First-principles data

According to DFT (r2SCAN), AgMg2NpO6 (R3, #146) has an effective mass of electrons in the (001) plane of 27 m₀. At the hybrid DFT (HSE06) level, MgSe2 (C2/m, #12) shows a calculated band gap E_g of 0.6 eV. According to DFT (r2SCAN), orthorhombic ZnGeN2 (Pna21) (temperature: 300, grain: 2) has a κ_L along the highest-κ direction at 300 K (r2SCAN, BTE) of 67.74 W/(m K), a mean κ_lat at 300 K with no phonon–isotope scattering (r2SCAN phonon BTE) of 69.55 W/(m K), a four-phonon contribution to the total scattering rate of heat-carrying phonons at 300 K (BTE, r2SCAN) of 3.8 %, a κ-weighted median phonon MFP (r2SCAN, BTE, 300 K) of 461.5 nm, a r2SCAN-BTE κ_l ∥ a at 300 K of 62.44 W/(m K) and a phonon thermal conductivity along b at 300 K from r²SCAN Boltzmann transport calculations of 63.18 W/(m K). According to DFT (r2SCAN), K3LuF6 (C2/m, #12) has a calculated band gap E_g of 6.0 eV. According to hybrid DFT (HSE06), the Fe_Ga–H_i complex in beta-Ga2O3 (C2/m, #12) has a complex binding energy for Fermi level at the host's own trapped hole's level (positive means attraction) of -0.31 eV, a complex binding energy for Fermi level in the middle of the gap (positive means attraction) of 0.02 eV, a complex binding energy for Fermi level at the conduction band minimum (positive means attraction) of 0.70 eV and a complex binding energy for neutral pair from neutral constituents (positive means attraction) of 1.09 eV. At the r²SCAN+rVV10 level, La3SnN (Pm-3m, #221) shows a C11 of 148 GPa, a C12 of 41.2 GPa and a C44 of 41.6 GPa. Experiment gives BeO (P63mc) a cohesive energy of 6.12 eV per atom (heats of formation). Experiment gives BeO (bromellite, wurtzite type, P63mc) a density of 3.017 g/cm³. According to DFT (r2SCAN), rock-salt BeO has a theoretical density of 3.50 g/cm3, an energy relative to competing phases of 504 meV per atom and a cohesive energy per atom of 5.79 eV per atom. At the DFT (r2SCAN) level, K3Hg4F12 (Im-3, #204) shows a L* (CIELAB colour) of 22, a CIELAB a* of -7, a CIELAB b* (+ yellow, − blue) of 0.00 and a C*_ab of 7. According to HISS+SOC, ordered CdSiP0.5As1.5 (C2, #5) has a directional harmonic mean hole mass ⟨1/m_h*⟩⁻¹ of 0.224 m₀. At the r²SCAN+rVV10 level, LaCe3O4Br4 (Amm2, #38) shows a m_e*[100] of 1.6 m₀, an electron effective mass along the b axis of 1.8 m₀ and a c-axis electron effective mass of 6.7 m₀. At the r²SCAN+rVV10 level, Ba2BiSbO6 (0001) on Sc2O2S (0001) shows a W_sep of 0.62 J/m2, a shortest interatomic distance across the interface of 1.93 Å and an interfacial dipole of -1.45 eV. According to HSE06 + SOC, electrons in SrBi6V4O20 (P-1) (remark: The electrons are so heavy that they may hop rather than move in bands, which the calculation assumes) has a Seebeck coefficient S at T = 900 K and doping concentration 1e+18 cm⁻³ of -772 μV K⁻¹, a Seebeck coefficient S at T = 900 K and doping concentration 1e+19 cm⁻³ of -574 μV K⁻¹, a Seebeck coefficient S at T = 900 K and doping concentration 1e+20 cm⁻³ of -375 μV K⁻¹ and a Seebeck coefficient S at T = 900 K and doping concentration 1e+21 cm⁻³ of -175 μV K⁻¹.